Simulation summary

With mBEEF, we obtain for MgGaB4 (P6/mmm) a unit cell volume (6 atoms) of 55.55 Å³.
Calculations on Y2ScNi (Pnma) with DFT-r2SCAN yield a unit cell volume (16 atoms) of 391.0 Å³.
With DFT-HSE06, we obtain for tetragonal LaCo₂Ge₂ (I4/mmm) a cell volume of 167.7 Å³ and a number of formula units Z of 2.
With DFT-r2SCAN, we obtain for KInTe2 (I-4m2) a conventional cell volume (8 atoms) of 294.8 Å³.
Calculations on rorisite (CaFCl) (P4/nmm) with DFT-PBE yield a unit cell volume of 106.2 Å³, a number of formula units Z of 2 and a volume per atom of 17.70 Å³.
With MACE-MPA-0 (machine-learned potential), we obtain for Ba6MgZnO8 (R32) a cell volume V (hexagonal axes) of 937.5 Å³, a number of formula units Z of 3 and a volume per atom of 19.53 Å³.
Calculations on CaNiAg4 (P-6m2) with DFT-PBEsol yield a unit cell volume of 112.4 Å³ and a number of formula units Z of 1.
Calculations on monoclinic Zr₁₄O₃N₁₃ (Pm) with DFT-PBEsol yield a unit cell volume (30 atoms) of 354.6 Å³.
Calculations on tetragonal HfNi₂Si₂ (I4/mmm) with PET-OMAD-S (machine-learned potential) yield a unit cell volume of 132.6 Å³, a number of formula units Z of 2 and a volume per atom of 13.26 Å³.
Calculations on ZrPd5Au2 (Pbam) with DFT-r2SCAN yield a volume of the conventional unit cell of 258.1 Å³, a number of atoms in the cell of 16 and a volume per atom of 16.13 Å³.
Calculations on Sb (Pm-3m) with DFT-PBE yield a unit cell volume of 29.98 Å³ and a number of atoms in the cell of 1.
Calculations on orthorhombic Ba₂HfReN₅ (Pbcn) with DFT-r2SCAN yield a volume of the conventional unit cell of 1239 Å³ and a number of formula units Z of 8.